When the Zr_Hf-Liᵢ associate in monoclinic HfO₂ (space group P2₁/c) is calculated with PBE0 (remark: some electrons of Zr_Hf–Li_i(-1) may be the host's own; some electrons of Li_i(-1) may be the host's own), the binding energy (> 0 is attractive) for (Zr_Hf-Liᵢ)′ formed from Zr_Hf× + Liᵢ′ is 0.33 eV. We ran HSE06 on Hf on Al's site next to La on Al's site in alpha-Al2O3 (space group R-3c) and found that its binding energy (> 0 is attractive) for (Hf_Al-La_Al)•• formed from Hf_Al• + La_Al• is 0.09 eV, its binding energy (> 0 is attractive) for (Hf_Al-La_Al)• formed from Hf_Al• + La_Al× is 0.41 eV, its binding energy (> 0 is attractive) for (Hf_Al-La_Al)× formed from Hf_Al× + La_Al× is 0.56 eV and its binding energy (> 0 is attractive) for (Hf_Al-La_Al)′ formed from Hf_Al′ + La_Al× is 0.63 eV.